## S in W at 750 K
r²SCAN results
ΔG_seg (bulk → GB): -2.910 eV
minimum segregation energy: -3.728 eV
solute misfit volume: -1.079 Å^3